Formula, Symmetry, System, Method, Remark, Result
RbUBr4, C2/c, -, HSE06, -, maximum absolute site-projected moment within U spheres 2.67 μ_B
Zr2Co3Si5, C2/c, "Al substituting for Si (site 1 of 3), 1 in 20", MACE-MPA-0 (machine-learned potential), -, ΔE_sub 0.5 eV
BaAgF6, P-1, -, r2SCAN, -, "∂E_g/∂p -11.0 meV/GPa; calculated hydrostatic deformation potential of the gap (dE_g/dlnV) 0.45 eV; calculated direct-gap volume deformation potential a_V 0.44 eV; relative change in magnetic moment per unit volumetric strain, (dM/M)/(dV/V) -0.08; inverse volume compressibility 41.0 GPa"
wolframite-type GaTaO4, -, -, "r²SCAN with the gap of HSE06, with independent particles", -, extinction coefficient k of the film at 193 nm 0.68; Re(ñ) of the film at 193 nm 3.03
Y4NiGe8, Pmm2, -, r2SCAN, -, reflectivity at 450 nm 48 %; reflectivity at 550 nm 49 %; reflectivity at 633 nm 51 %; reflectivity at 650 nm 51 %
CoAlO3, R-3, using the TiAlO3 cell parameters, HSE06+BSE, -, first bright exciton energy E_X 3.661 eV
ordered Cd0.25Zn0.75Sb2, C2, temperature: 300, r2SCAN, -, r2SCAN BTE lattice thermal conductivity along c at room temperature 3.54 W m⁻¹ K⁻¹
MgScCrS4, Imma, "Hf_Sc defect, 1 out of 4", HSE06, "doubtful: the run may have ended in a false, metastable or unconverged electronic or spin state", ΔE_sub 1.4 eV